Simulation summary

| Compound | Symmetry | Method | Result |
|---|---|---|---|
| bismuth oxytelluride | I4/mmm | r²SCAN | G 35.3 GPa; modulus of elasticity in tension 92.4 GPa; Poisson's ratio σ 0.31; density ρ 9.43 g cm⁻³; bulk modulus −V(∂P/∂V) 77.8 GPa; A^U 0.81 |
| Au1 Ca3 O1 | Pm-3m | r²SCAN | G 33.1 GPa; modulus of elasticity in tension 84.2 GPa; Poisson's ratio σ 0.27; density ρ 5.19 g cm⁻³; bulk modulus −V(∂P/∂V) 61.8 GPa; A^U 0.16 |
| CaCu3HfTc3O12 | P21/m | r2SCAN+U | G 99 GPa; modulus of elasticity in tension 260 GPa |
| Sr3SnI2 | Immm | r2SCAN+rVV10 | G 14 GPa; modulus of elasticity in tension 34 GPa |
| strontium diazenide | I4/mmm | r²SCAN | G 38 GPa; modulus of elasticity in tension 97 GPa |
| B2 C1 Rh2 Th1 | I4/mmm | r²SCAN | G 71.9 GPa; modulus of elasticity in tension 195 GPa; Poisson's ratio σ 0.36; density ρ 10.3 g cm⁻³; bulk modulus −V(∂P/∂V) 230 GPa; A^U 1.1 |
| Au3 Ge1 Sr2 | Pmm2 | r²SCAN | G 24.5 GPa; modulus of elasticity in tension 64.6 GPa; Poisson's ratio σ 0.32; density ρ 9.27 g cm⁻³; bulk modulus −V(∂P/∂V) 52.2 GPa; A^U 0.68 |
| CaPd2Cu3 | P6/mmm | r²SCAN | G 50.2 GPa; modulus of elasticity in tension 131 GPa; Poisson's ratio σ 0.31; density ρ 7.72 g cm⁻³; bulk modulus −V(∂P/∂V) 114 GPa; A^U 0.15 |
| A15 Mo3Sn | Pm-3n | r²SCAN | G 112 GPa; modulus of elasticity in tension 288 GPa |
| NaZnAs | Pnma | r²SCAN | G 32 GPa; modulus of elasticity in tension 80 GPa |
| Cu2 In1 Zr2 | P4_2/mnm | r²SCAN | G 65 GPa; modulus of elasticity in tension 165 GPa |
| N6 Ti5 Zr1 | C2/m | r²SCAN | G 182 GPa; modulus of elasticity in tension 450 GPa; Poisson's ratio σ 0.24; density ρ 5.77 g cm⁻³; bulk modulus −V(∂P/∂V) 284 GPa; A^U 0.13 |